According to r2SCAN, Ag3Cu2Sr in P6/mmm has an interband contribution to ε2 at 3 eV of 4.4 and an interband contribution to ε2 at 5 eV of 3.2.
According to r2SCAN, Al2Ca3 in C2/c has an interband contribution to ε2 at 0.5 eV of 35, an interband contribution to ε2 at 0.75 eV of 35, an interband contribution to ε2 at 1 eV of 31, an interband contribution to ε2 at 1.25 eV of 42, an interband contribution to ε2 at 1.5 eV of 25 and an interband contribution to ε2 at 2 eV of 12.
According to r2SCAN, La5Rh2Pd2 in Cmce has an interband contribution to ε2 at 0.5 eV of 83, an interband contribution to ε2 at 0.75 eV of 63, an interband contribution to ε2 at 1 eV of 45, an interband contribution to ε2 at 1.25 eV of 35, an interband contribution to ε2 at 1.5 eV of 28 and an interband contribution to ε2 at 2 eV of 18.
According to r2SCAN, Ga2Au2AgMgY3 in Amm2 has an interband contribution to ε2 at 3 eV of 12 and an interband contribution to ε2 at 5 eV of 5.5.
At the r2SCAN level, CrMnRuSn in F-43m shows an interband contribution to ε2 at 0.5 eV of 16, an interband contribution to ε2 at 0.75 eV of 18, an interband contribution to ε2 at 1 eV of 11, an interband contribution to ε2 at 1.25 eV of 11, an interband contribution to ε2 at 1.5 eV of 15 and an interband contribution to ε2 at 2 eV of 19.
At the r2SCAN level, Ru2NbSc in Pmma shows an interband contribution to ε2 at 3 eV of 24 and an interband contribution to ε2 at 5 eV of 16.
According to r2SCAN, LaAg7Ga5 in Imm2 has an interband contribution to ε2 at 3 eV of 9.8 and an interband contribution to ε2 at 5 eV of 5.1.
According to r2SCAN, ZrTiNi in P4/nmm has an interband contribution to ε2 at 0.5 eV of 23, an interband contribution to ε2 at 0.75 eV of 24, an interband contribution to ε2 at 1 eV of 36, an interband contribution to ε2 at 1.25 eV of 35, an interband contribution to ε2 at 1.5 eV of 33 and an interband contribution to ε2 at 2 eV of 22.
According to r2SCAN, TaPd12In3 in P4/mmm has an interband contribution to ε2 at 3 eV of 15 and an interband contribution to ε2 at 5 eV of 5.8.
According to r2SCAN, HfNi2Zn3 in P6/mmm has an interband contribution to ε2 at 3 eV of 14 and an interband contribution to ε2 at 5 eV of 6.8.
According to r2SCAN, Rh2VMg in Fm-3m has an interband contribution to ε2 at 0.5 eV of 90, an interband contribution to ε2 at 0.75 eV of 50, an interband contribution to ε2 at 1 eV of 40, an interband contribution to ε2 at 1.25 eV of 33, an interband contribution to ε2 at 1.5 eV of 28 and an interband contribution to ε2 at 2 eV of 23.
According to r2SCAN, Al3Ir2Ba2 in C2/m has an interband contribution to ε2 at 3 eV of 9.7 and an interband contribution to ε2 at 5 eV of 5.4.
At the r2SCAN+rVV10 level, Bi2YSr in R-3m shows an interband contribution to ε2 at 0.5 eV of 8.6, an interband contribution to ε2 at 0.75 eV of 23, an interband contribution to ε2 at 1 eV of 16, an interband contribution to ε2 at 1.25 eV of 7.9, an interband contribution to ε2 at 1.5 eV of 9.8 and an interband contribution to ε2 at 2 eV of 7.8.
According to r2SCAN, Sc2MgAu2 in P4/mbm has an interband contribution to ε2 at 3 eV of 6.8 and an interband contribution to ε2 at 5 eV of 8.7.
According to r2SCAN, RuMnVSi in F-43m has an interband contribution to ε2 at 3 eV of 23 and an interband contribution to ε2 at 5 eV of 12.
At the r2SCAN level, InPt6Y in P4/mmm shows an interband contribution to ε2 at 0.5 eV of 25, an interband contribution to ε2 at 0.75 eV of 36, an interband contribution to ε2 at 1 eV of 38, an interband contribution to ε2 at 1.25 eV of 35, an interband contribution to ε2 at 1.5 eV of 26 and an interband contribution to ε2 at 2 eV of 29.